{"formula": "BaCdGe", "sg": "Pnma", "xc": "DFT-PBE", "net magnetic moment [μB per formula unit]": 0.00}
{"formula": "Br4 Ge1 P4", "sg": "F-43m", "xc": "r2SCAN+rVV10", "net magnetic moment [μB per formula unit]": 0.00}
{"formula": "Ba1 C9 O6 Zr12", "sg": "C2/m", "xc": "DFT (r2SCAN)", "net magnetic moment [μB per formula unit]": 0.00}
{"formula": "CsB2F7", "sg": "P21/m", "xc": "r2SCAN0", "net magnetic moment [μB per formula unit]": 0.00}
{"formula": "FeRhPdZn", "sg": "F-43m", "xc": "PBEsol+SOC", "net magnetic moment [μB per formula unit]": 3.97}
{"formula": "Cl2 K2 O1 Rb2", "sg": "I4/mmm", "xc": "r2SCAN+rVV10", "net magnetic moment [μB per formula unit]": 0.00}
{"formula": "Al1 F1 O1", "sg": "Cmmm", "xc": "DFT (r2SCAN)", "net magnetic moment [μB per formula unit]": 0.00}
{"formula": "CaCu2In", "sg": "R-3m", "xc": "DFT (r2SCAN)", "net magnetic moment [μB per formula unit]": 0.00}
{"formula": "Lu2YFe3Al3 intermetallic", "sg": "R-3m", "xc": "DFT (r2SCAN)", "net magnetic moment [μB per formula unit]": 4.29}
{"formula": "Co2NiAl4 intermetallic", "sg": "R3m", "xc": "DFT (r2SCAN)", "remark": "another spin order may be lower", "net magnetic moment [μB per formula unit]": 2.10}
{"formula": "TbZn", "sg": "Pm-3m", "xc": "DFT-PBEsol", "remark": "4f moments left out", "net magnetic moment [μB per formula unit]": 0.00}
{"formula": "barium lanthanum oxide BaLa2O4", "sg": "P6_3/mmc", "xc": "DFT (r2SCAN)", "net magnetic moment [μB per formula unit]": 0.00}
{"formula": "copper indium aluminum sulfide Cu2InAlS4", "sg": "I-4", "xc": "DFT (r2SCAN)", "net magnetic moment [μB per formula unit]": 0.00}
{"formula": "iron nickel boride FeNiB2", "sg": "Amm2", "xc": "DFT (r2SCAN)", "remark": "other calculations of this phase find no net moment", "net magnetic moment [μB per formula unit]": 1.49}
{"formula": "potassium lanthanum protactinium sulfide K3La3PaS8", "sg": "R-3m", "xc": "r2SCAN+rVV10", "net magnetic moment [μB per formula unit]": 1.00}
{"formula": "ZrCoNi6 intermetallic", "sg": "P4/mmm", "xc": "vdW-DF-C09", "remark": "another spin order may be lower", "net magnetic moment [μB per formula unit]": 3.36}
{"formula": "strontium yttrium iridium oxide SrYIrO6", "sg": "P-31c", "xc": "DFT (r2SCAN)", "net magnetic moment [μB per formula unit]": 2.00}
{"formula": "Al2 Ca4 Ge2 O12", "sg": "P1", "xc": "r2SCAN+rVV10", "net magnetic moment [μB per formula unit]": 0.00}
{"formula": "protactinium neptunium plutonium sulfide PaNpPu2S4", "sg": "P2/m", "xc": "DFT (r2SCAN)", "net magnetic moment [μB per formula unit]": 3.27}
{"formula": "CoPS", "sg": "P213", "xc": "DFT (r2SCAN)", "net magnetic moment [μB per formula unit]": 0.00}
{"formula": "lithium iron chloride LiFe2Cl5", "sg": "I4_1/amd", "xc": "r2SCAN+U+rVV10", "net magnetic moment [μB per formula unit]": 0.00}
{"formula": "Mg2Ni2Ge", "sg": "Immm", "xc": "DFT (r2SCAN)", "net magnetic moment [μB per formula unit]": 0.00}
{"formula": "MnPd2Li intermetallic", "sg": "Fm-3m", "xc": "PBEsol+SOC", "net magnetic moment [μB per formula unit]": 4.44}
{"formula": "As3 Bi1 O6", "sg": "P-1", "xc": "r2SCAN+rVV10", "net magnetic moment [μB per formula unit]": 0.00}
{"formula": "Br4 Cl2 Cs2 Os1", "sg": "I4/mmm", "xc": "hybrid DFT (HSE06)", "remark": "another spin order may be lower", "net magnetic moment [μB per formula unit]": 2.00}
{"formula": "sodium zirconium fluoride Na2ZrF6", "sg": "Pmn2_1", "xc": "DFT-PBEsol", "net magnetic moment [μB per formula unit]": 0.00}
{"formula": "erbium gallium sulfide Er3GaS6", "sg": "Pnnm", "xc": "DFT (r2SCAN)", "remark": "4f moments left out", "net magnetic moment [μB per formula unit]": 0.00}
{"formula": "rhenium ruthenium boride Re2RuB", "sg": "Cmcm", "xc": "DFT (r2SCAN)", "net magnetic moment [μB per formula unit]": 0.00}
{"formula": "ε-FeSi", "sg": "P2_13", "xc": "OFR2", "net magnetic moment [μB per formula unit]": 0.00}
{"formula": "strontium vanadium cobalt phosphide SrVCoP2", "sg": "I-4m2", "xc": "DFT-PBEsol", "net magnetic moment [μB per formula unit]": 0.44}
{"formula": "sodium ruthenium oxide Na3Ru2O6", "sg": "Cm", "xc": "DFT (r2SCAN)", "net magnetic moment [μB per formula unit]": 0.00}
{"formula": "Bi6 Ca15 Cr1 Mn2 N6", "sg": "P4/mmm", "xc": "r2SCAN+rVV10", "net magnetic moment [μB per formula unit]": 0.00}